{"compound": "cubic lithium antimonide (Li3Sb)", "space_group": "Fm-3m", "system": "compare: structure", "method": "RPBE against the same structure relaxed again", "energy in RPBE above the lower structure in its try's report [meV per atom]": 6}